| Compound | Symmetry | Theory | Result |
|---|---|---|---|
| cubic lanthanum boride (LaB6) | Pm-3m | WC | unit cell volume 70.54 Å³; number of formula units Z 1; volume per atom 10.08 Å³ |
| tetragonal chromium uranium nitride (CrU2N2) | I4/mmm | r2SCAN meta-GGA | unit cell volume 151.5 Å³; number of formula units Z 2 |